DFT results

Crystal; Symmetry; Method; Result
Y4BNS2; P2/m, monoclinic; HSE06; unit-cell volume (Z = 1) 151.7 Å³
lead chloride iodide; Pnma, orthorhombic; r2SCAN+rVV10; volume of the conventional unit cell (12 atoms) 361.6 Å³
Ag10AlCd; C2/m, monoclinic; r2SCAN; cell volume V (Z = 2) 415.9 Å³
GaAl2N2P; P3m1, trigonal; LDA; volume of the conventional unit cell (6 atoms) 79.99 Å³
BaSrMgTeO6; F-43m, cubic; r2SCAN; volume of the conventional unit cell (Z = 4) 518.8 Å³
Rb3TiOF5; I4mm, tetragonal; r2SCAN; "volume of the conventional unit cell (20 atoms) 376.6 Å³; volume per atom 18.83 Å³"
MoNi3Cu4; P-4m2, tetragonal; EAM (force field); "unit cell volume 94.74 Å³; number of formula units Z 1; volume per atom 11.84 Å³"
La3InSb; Fmmm; r2SCAN+rVV10; "unit cell volume 1278 Å³; number of formula units Z 8"
orthorhombic MgSiN2; Pna21; r2SCAN; unit-cell volume (16 atoms) 169.6 Å³
ScIrSi3; I4mm, tetragonal; r2SCAN; "unit-cell volume (Z = 2) 161.9 Å³; volume per atom 16.19 Å³"
Rb3NbO8; I-42m, tetragonal; r2SCAN; "cell volume V 401.5 Å³; number of atoms in the cell 24; volume per atom 16.73 Å³"
Ca2OsH6; P-3m1, trigonal; r2SCAN; "volume of the unit cell 94.50 Å³; number of formula units Z 1"
C13H11N3OS; P-1, triclinic; r2SCAN+rVV10; conventional cell volume (58 atoms) 596.2 Å³
TaPt4Se10; C2/m; r2SCAN+rVV10; "cell volume 667.7 Å³; number of formula units Z 2; volume per atom 22.26 Å³"
ThCuPO; P4/nmm, tetragonal; MACE-MPA-0 (machine-learned potential); volume of the conventional unit cell (Z = 2) 126.0 Å³
Bi2Si2O7; C2/m, monoclinic; PBEsol; "cell volume 305.8 Å³; number of atoms in the cell 22; volume per atom 13.90 Å³"